Calculated properties

When Y3NiAl3Ge2 (space group P-62m) is calculated with r²SCAN, the principal component of the electric field gradient at the aluminum site is -1.72 ×10²¹ V/m², the Al-site field-gradient asymmetry parameter is 0.26, the unsigned quadrupole coupling constant (QCC) of Al is 6.11 MHz, the frequency of the uppermost Al NQR line is 1.81 MHz, the principal component of the electric field gradient at the germanium site is -10.5 ×10²¹ V/m² and the Ge-site field-gradient asymmetry parameter is 0.00.
When Ta5Mo (space group P2/m) is calculated with r²SCAN, the principal component of the electric field gradient at the molybdenum site is 1.11 ×10²¹ V/m², the Mo-site field-gradient asymmetry parameter is 0.89, the unsigned quadrupole coupling constant (QCC) of Mo is 0.590 MHz and the frequency of the uppermost Mo NQR line is 0.159 MHz.
We ran r²SCAN on ferroelectric perovskite CdTiO3 (space group Pna21) and found that its principal component of the electric field gradient at the cadmium site is -5.52 ×10²¹ V/m², its Cd-site field-gradient asymmetry parameter is 0.59, its principal component of the electric field gradient at the titanium site is -0.77 ×10²¹ V/m², its Ti-site field-gradient asymmetry parameter is 0.97, its unsigned quadrupole coupling constant (QCC) of Ti is 4.61 MHz and its frequency of the uppermost Ti NQR line is 0.888 MHz.
When LaMg2Si2 (space group I4/mmm) is calculated with r²SCAN, the principal component of the electric field gradient at the lanthanum site is 6.09 ×10²¹ V/m², the La-site field-gradient asymmetry parameter is 0.00, the unsigned quadrupole coupling constant (QCC) of La is 30.3 MHz, the frequency of the uppermost La NQR line is 6.50 MHz, the principal component of the electric field gradient at the magnesium site is -0.44 ×10²¹ V/m² and the Mg-site field-gradient asymmetry parameter is 0.00.
We ran r²SCAN on CaB4S7 (space group Pmn21) and found that its principal component of the electric field gradient at the calcium site is -0.77 ×10²¹ V/m², its Ca-site field-gradient asymmetry parameter is 0.49, its unsigned quadrupole coupling constant (QCC) of Ca is 0.764 MHz and its frequency of the uppermost Ca NQR line is 0.160 MHz.
When (H3O)ClO4 (space group P21/c) is calculated with r2SCAN+rVV10, the principal component of the electric field gradient at the chlorine site is -1.12 ×10²¹ V/m², the Cl-site field-gradient asymmetry parameter is 0.49, the unsigned quadrupole coupling constant (QCC) of Cl is 2.20 MHz and the frequency of the uppermost Cl NQR line is 1.15 MHz.
We ran r2SCAN+U on Cs2AgNpI6 (space group P-3m1) and found that its principal component of the electric field gradient at the cesium site is 0.99 ×10²¹ V/m², its Cs-site field-gradient asymmetry parameter is 0.00, its unsigned quadrupole coupling constant (QCC) of Cs is 0.082 MHz, its frequency of the uppermost Cs NQR line is 0.018 MHz, its principal component of the electric field gradient at the silver site is 1.41 ×10²¹ V/m² and its Ag-site field-gradient asymmetry parameter is 0.00.
When C20H12FIO2S (space group P-1) is calculated with r2SCAN+rVV10, the principal component of the electric field gradient at the sulfur site is -19.7 ×10²¹ V/m², the S-site field-gradient asymmetry parameter is 0.17, the unsigned quadrupole coupling constant (QCC) of S is 33.0 MHz, the frequency of the uppermost S NQR line is 16.6 MHz, the principal component of the electric field gradient at the iodine site is 109 ×10²¹ V/m² and the I-site field-gradient asymmetry parameter is 0.05.
We ran r²SCAN on Y2Mg3Rh2 (space group C2/m) and found that its principal component of the electric field gradient at the yttrium site is 3.91 ×10²¹ V/m², its Y-site field-gradient asymmetry parameter is 0.32, its principal component of the electric field gradient at the rhodium site is -8.22 ×10²¹ V/m² and its Rh-site field-gradient asymmetry parameter is 0.62.
When PdTe2 (space group Cmc21) is calculated with r2SCAN+rVV10, the principal component of the electric field gradient at the palladium site is 2.32 ×10²¹ V/m², the Pd-site field-gradient asymmetry parameter is 0.02, the unsigned quadrupole coupling constant (QCC) of Pd is 36.9 MHz and the frequency of the uppermost Pd NQR line is 11.1 MHz.
When CuZrSnS4 (space group Imma) is calculated with r²SCAN, the principal component of the electric field gradient at the copper site is -1.30 ×10²¹ V/m², the Cu-site field-gradient asymmetry parameter is 0.84, the unsigned quadrupole coupling constant (QCC) of Cu is 6.91 MHz, the frequency of the uppermost Cu NQR line is 3.84 MHz, the principal component of the electric field gradient at the zirconium site is -2.83 ×10²¹ V/m² and the Zr-site field-gradient asymmetry parameter is 0.51.
When Li2ScPaTe4 (space group P2/m) is calculated with r2SCAN+rVV10, the principal component of the electric field gradient at the scandium site is -0.54 ×10²¹ V/m², the Sc-site field-gradient asymmetry parameter is 0.65, the unsigned quadrupole coupling constant (QCC) of Sc is 2.85 MHz and the frequency of the uppermost Sc NQR line is 0.584 MHz.
We ran r2SCAN+U on K2CoPt2O6 (space group C2/m) and found that its principal component of the electric field gradient at the potassium site is -4.28 ×10²¹ V/m², its K-site field-gradient asymmetry parameter is 0.06, its unsigned quadrupole coupling constant (QCC) of K is 6.25 MHz, its frequency of the uppermost K NQR line is 3.12 MHz, its principal component of the electric field gradient at the cobalt site is 11.1 ×10²¹ V/m² and its Co-site field-gradient asymmetry parameter is 0.13.
When KTlSnBr6 (space group P-31c) is calculated with r2SCAN+rVV10, the principal component of the electric field gradient at the tin site is 0.044 ×10²¹ V/m², the Sn-site field-gradient asymmetry parameter is 0.00, the principal component of the electric field gradient at the bromine site is 39.2 ×10²¹ V/m², the Br-site field-gradient asymmetry parameter is 0.18, the unsigned quadrupole coupling constant (QCC) of Br is 293 MHz and the frequency of the uppermost Br NQR line is 147 MHz.
When La3Ga (space group Pm-3m) is calculated with r²SCAN, the principal component of the electric field gradient at the lanthanum site is 16.5 ×10²¹ V/m², the La-site field-gradient asymmetry parameter is 0.00, the unsigned quadrupole coupling constant (QCC) of La is 82.1 MHz, the frequency of the uppermost La NQR line is 17.6 MHz and the principal component of the electric field gradient at the gallium site is 0.00 ×10²¹ V/m².
We ran r2SCAN+U on Li4MnSiO6 (space group C2) and found that its principal component of the electric field gradient at the manganese site is 1.30 ×10²¹ V/m², its Mn-site field-gradient asymmetry parameter is 0.01, its unsigned quadrupole coupling constant (QCC) of Mn is 10.4 MHz, its frequency of the uppermost Mn NQR line is 3.12 MHz, its principal component of the electric field gradient at the silicon site is -0.34 ×10²¹ V/m² and its Si-site field-gradient asymmetry parameter is 0.52.
We ran r²SCAN on InZrF5 (space group P21/c) and found that its principal component of the electric field gradient at the indium site is -1.83 ×10²¹ V/m², its In-site field-gradient asymmetry parameter is 0.18, its unsigned quadrupole coupling constant (QCC) of In is 34.2 MHz, its frequency of the uppermost In NQR line is 5.68 MHz, its principal component of the electric field gradient at the zirconium site is -6.32 ×10²¹ V/m² and its Zr-site field-gradient asymmetry parameter is 0.46.
When La2PdPtSn4 (space group Pm) is calculated with r²SCAN, the principal component of the electric field gradient at the palladium site is -1.86 ×10²¹ V/m², the Pd-site field-gradient asymmetry parameter is 0.18, the unsigned quadrupole coupling constant (QCC) of Pd is 29.6 MHz and the frequency of the uppermost Pd NQR line is 8.83 MHz.
We ran r²SCAN on Eu(HF2)2 (space group Fddd) and found that its principal component of the electric field gradient at the europium site is 3.94 ×10²¹ V/m², its Eu-site field-gradient asymmetry parameter is 0.07, its unsigned quadrupole coupling constant (QCC) of Eu is 86.0 MHz, its frequency of the uppermost Eu NQR line is 25.8 MHz, its principal component of the electric field gradient at the hydrogen site is 0.88 ×10²¹ V/m² and its H-site field-gradient asymmetry parameter is 0.00.
We ran r²SCAN on La2CoGe (space group P21/m) and found that its principal component of the electric field gradient at the cobalt site is 11.6 ×10²¹ V/m², its Co-site field-gradient asymmetry parameter is 0.78, its unsigned quadrupole coupling constant (QCC) of Co is 117 MHz, its frequency of the uppermost Co NQR line is 23.5 MHz, its principal component of the electric field gradient at the germanium site is 1.78 ×10²¹ V/m² and its Ge-site field-gradient asymmetry parameter is 0.21.
We ran r²SCAN on Mg2AgAu (space group P4/mmm) and found that its principal component of the electric field gradient at the magnesium site is -0.21 ×10²¹ V/m², its Mg-site field-gradient asymmetry parameter is 0.66, its unsigned quadrupole coupling constant (QCC) of Mg is 1.02 MHz, its frequency of the uppermost Mg NQR line is 0.285 MHz and its Ag-site field-gradient asymmetry parameter is 0.00.
When C6H15BrN3NaO3 (space group P31c) is calculated with r2SCAN+rVV10, the principal component of the electric field gradient at the sodium site is -0.32 ×10²¹ V/m², the Na-site field-gradient asymmetry parameter is 0.00, the unsigned quadrupole coupling constant (QCC) of Na is 0.801 MHz, the frequency of the uppermost Na NQR line is 0.401 MHz, the principal component of the electric field gradient at the oxygen site is -16.4 ×10²¹ V/m² and the O-site field-gradient asymmetry parameter is 0.92.
When LaZrSb3 (space group Pbcm) is calculated with r2SCAN+rVV10, the principal component of the electric field gradient at the lanthanum site is -4.68 ×10²¹ V/m², the La-site field-gradient asymmetry parameter is 0.05, the unsigned quadrupole coupling constant (QCC) of La is 23.3 MHz, the frequency of the uppermost La NQR line is 4.99 MHz, the principal component of the electric field gradient at the zirconium site is -7.41 ×10²¹ V/m² and the Zr-site field-gradient asymmetry parameter is 0.02.
When Ba2CaRe2N6 (space group C2/m) is calculated with r²SCAN, the principal component of the electric field gradient at the barium site is 7.15 ×10²¹ V/m², the Ba-site field-gradient asymmetry parameter is 0.23, the unsigned quadrupole coupling constant (QCC) of Ba is 40.8 MHz, the frequency of the uppermost Ba NQR line is 20.6 MHz, the principal component of the electric field gradient at the calcium site is -2.49 ×10²¹ V/m² and the Ca-site field-gradient asymmetry parameter is 0.32.
We ran r2SCAN+rVV10 on Y3SbAs2 (space group P-3m1) and found that its principal component of the electric field gradient at the antimony site is -0.39 ×10²¹ V/m², its Sb-site field-gradient asymmetry parameter is 0.00, its unsigned quadrupole coupling constant (QCC) of Sb is 5.08 MHz, its frequency of the uppermost Sb NQR line is 1.52 MHz, its principal component of the electric field gradient at the arsenic site is -0.62 ×10²¹ V/m² and its As-site field-gradient asymmetry parameter is 0.00.
We ran r2SCAN+rVV10 on RbTlGa2Br8 (space group R-3) and found that its principal component of the electric field gradient at the gallium site is -0.91 ×10²¹ V/m², its Ga-site field-gradient asymmetry parameter is 0.00, its unsigned quadrupole coupling constant (QCC) of Ga is 3.76 MHz and its frequency of the uppermost Ga NQR line is 1.88 MHz.
When LaNiPdGe2 (space group I-4m2) is calculated with r²SCAN, the principal component of the electric field gradient at the germanium site is 8.04 ×10²¹ V/m², the Ge-site field-gradient asymmetry parameter is 0.12, the unsigned quadrupole coupling constant (QCC) of Ge is 38.1 MHz and the frequency of the uppermost Ge NQR line is 6.34 MHz.
We ran r²SCAN on BiInAl2S6 (space group C2/c) and found that its principal component of the electric field gradient at the bismuth site is 6.59 ×10²¹ V/m², its Bi-site field-gradient asymmetry parameter is 0.19, its unsigned quadrupole coupling constant (QCC) of Bi is 67.2 MHz, its frequency of the uppermost Bi NQR line is 11.2 MHz, its principal component of the electric field gradient at the indium site is -11.3 ×10²¹ V/m² and its In-site field-gradient asymmetry parameter is 0.28.
When LiNb8O10 (space group I41/amd) is calculated with r²SCAN, the principal component of the electric field gradient at the lithium site is 0.05 ×10²¹ V/m², the Li-site field-gradient asymmetry parameter is 0.00, the unsigned quadrupole coupling constant (QCC) of Li is 0.049 MHz and the frequency of the uppermost Li NQR line is 0.024 MHz.
We ran r²SCAN on Y3Mg3Au2Al (space group P-62m) and found that its principal component of the electric field gradient at the aluminum site is 0.93 ×10²¹ V/m², its Al-site field-gradient asymmetry parameter is 0.00, its unsigned quadrupole coupling constant (QCC) of Al is 3.30 MHz and its frequency of the uppermost Al NQR line is 0.990 MHz.
When SrAgAuZn (space group R3m) is calculated with r²SCAN, the principal component of the electric field gradient at the strontium site is -4.44 ×10²¹ V/m², the Sr-site field-gradient asymmetry parameter is 0.00, the unsigned quadrupole coupling constant (QCC) of Sr is 32.7 MHz, the frequency of the uppermost Sr NQR line is 5.45 MHz, the principal component of the electric field gradient at the silver site is 10.4 ×10²¹ V/m² and the Ag-site field-gradient asymmetry parameter is 0.00.
When Pd6Cu2In (space group C2/m) is calculated with r²SCAN, the principal component of the electric field gradient at the copper site is -1.11 ×10²¹ V/m², the Cu-site field-gradient asymmetry parameter is 0.45, the unsigned quadrupole coupling constant (QCC) of Cu is 5.92 MHz, the frequency of the uppermost Cu NQR line is 3.06 MHz, the principal component of the electric field gradient at the indium site is -5.47 ×10²¹ V/m² and the In-site field-gradient asymmetry parameter is 0.12.